DFT results

r2SCAN predicts that VNb4Ti (P-1) has a D(E_F) of 1.32 per eV per atom.

r2SCAN+U predicts that MoLaO4 (I41/a) (remark: elastically unstable) has a volumetric mass density of 5.81 g/cm³.

HSE06 predicts that AgSO4 (P-1) (remark: doubtful) has a calculated direct gap E_g,dir of 1.016 eV.

r2SCAN gives CeVAsO (P4/nmm) a mean Ce Bader volume of 17.7 Å3, a mean V Bader volume of 12.9 Å3, a mean As Bader volume of 26.0 Å3 and a mean O Bader volume of 11.9 Å3.

r2SCAN gives SnPdZr (F-43m) a one-dimensional r.m.s. amplitude of vibration of zirconium atoms at 298 K of 0.067 Å, a one-dimensional r.m.s. amplitude of vibration of palladium atoms at 298 K of 0.070 Å and a one-dimensional r.m.s. amplitude of vibration of tin atoms at 298 K of 0.070 Å.

r2SCAN+U+rVV10 predicts that VCs6Cl8 (Fm-3m) has a total magnetic moment per atom of 0.20 μB/atom.

r2SCAN gives Ga2Au2Mg3 (Cmmm) an EFG V_zz (Ga) of 8.27 ×10²¹ V/m², a Ga quadrupolar asymmetry parameter η_Q of 0.64, an absolute value of the nuclear quadrupole coupling constant of gallium of 34.2 MHz and a frequency of the uppermost Ga NQR line of 18.2 MHz.

r2SCAN+rVV10 predicts that CeK2I6 (R-3) has a mean K Bader volume of 24.4 Å3, a mean Ce Bader volume of 20.2 Å3 and a mean I Bader volume of 53.9 Å3.

r2SCAN gives Sr3RuC3N3 (P63/m) a G-modulus of 16.2 GPa, an E-modulus of 44.7 GPa, a Poisson's ratio ν of 0.38, a volumetric mass density of 3.94 g/cm³, a modulus of hydrostatic compression of 61.9 GPa and an elastic anisotropy index Aᵁ of 2.7.

r2SCAN predicts that Ga2CuLa (Cmcm) has an absolute value of the nuclear quadrupole coupling constant of copper of 5.99 MHz, a frequency of the uppermost Cu NQR line of 3.13 MHz, an EFG V_zz (Ga) of -1.99 ×10²¹ V/m², a Ga quadrupolar asymmetry parameter η_Q of 0.48, an absolute value of the nuclear quadrupole coupling constant of gallium of 8.24 MHz and a frequency of the uppermost Ga NQR line of 4.27 MHz.

r2SCAN gives LaSbO4 (P21/c) a stiffness matrix element C46 of 0.8 GPa.

r2SCAN predicts that α-quartz-type GaAsO4 (P3121) has an electron DOS mass m_de of 0.43 mₑ, an effective density of states in the conduction band at 300 K of 7.1e+18 cm⁻³, an energy separation to the next conduction band of 1.32 eV, a hole effective mass of 12 mₑ, a density-of-states mass m_d* for holes of 25 mₑ and an effective DOS N_v (T = 300 K) of 3.1e+21 cm⁻³.

r2SCAN predicts that VAlO4 (F-43m) (+2% isotropic strain within the (001) plane) has a minimum optical phonon frequency ω_min at the Γ point (imaginary modes negative) of 43.85 cm-1.

r2SCAN gives Zn3Mg2SeS4 (I-4m2) (remark: signs depend on the cell's orientation) a d31 (SHG) of -5.82 pm/V.

r2SCAN with HSE06 band edges gives F on O's site in CsPbAsO4 (P21/m) (site 2e at 0.91 0.25 0.69) a ZPL of the conduction-band-to-defect transition (initial charge state 0) of 2.73 eV, an E_rel (e⁻ capture at q = 0) of 1.60 eV, a mean phonon energy E_ph for capture of an electron by the 0 charge state of 52 meV, a lower limit of the Huang-Rhys parameter for electron capture at q = 0 of 30.7, a classical barrier height E_b for radiationless electron capture at defect charge 0 of 0.20 eV and a luminescence band maximum for radiative capture of an electron by the defect with charge 0 of 1.13 eV.

r2SCAN+rVV10 gives KHC4O4F2 (Pbcm) an EFG V_zz (K) of 1.16 ×10²¹ V/m², a K quadrupolar asymmetry parameter η_Q of 0.00, an absolute value of the nuclear quadrupole coupling constant of potassium of 1.70 MHz, a frequency of the uppermost K NQR line of 0.848 MHz, an EFG V_zz (H) of -0.41 ×10²¹ V/m² and a H quadrupolar asymmetry parameter η_Q of 0.71.